Simulation summary

crystal, space group, theory, remark, result
ScCrF₅, C2/c, r2SCAN+U, -, conventional cell volume 413.8 Å³; number of atoms in the cell 28
delafossite CuInO2, R-3m, r²SCAN, -, volume of the conventional unit cell (hexagonal axes) 164.0 Å³; number of atoms in the cell 12
CsInTi₂O₆, P-1, r2SCAN+rVV10, -, volume of the unit cell (Z = 2) 303.2 Å³; volume per atom 15.16 Å³
ordered GaP₀.₄Sb₀.₆, I-4m2, PET-OMat-S+D3(BJ) (machine-learned potential), -, unit cell volume (20 atoms) 503.0 Å³
δ′-NbN, P63/mmc, GGA-PBE, -, unit cell volume (4 atoms) 42.93 Å³
PbSi₃C₂Ge₂, Pm, PET-OMat-S (machine-learned potential), -, unit cell volume (Z = 1) 136.2 Å³
ordered CaZn₀.₇₅Cd₀.₂₅, Fmmm, PET-MAD-S 1.6 (machine-learned potential), doubtful, volume of the unit cell (32 atoms) 809.1 Å³; volume per atom 25.28 Å³
LaPbAlTiO6, F-43m, r²SCAN, -, volume of the unit cell 460.6 Å³; number of formula units Z 4; volume per atom 11.51 Å³
DyCoB4, Pbam, r²SCAN, -, conventional cell volume 227.5 Å³; number of atoms in the cell 24
Mn₃Ir₄Ga, P-6m2, r²SCAN, -, unit cell volume (8 atoms) 112.2 Å³; volume per atom 14.02 Å³
BaAg2Ge3, P6/mmm, GGA-PBEsol, -, unit cell volume 129.6 Å³; number of formula units Z 1
NaLi3Se2, Cmme, PET-OMat-S (machine-learned potential), -, unit cell volume 699.4 Å³; number of formula units Z 4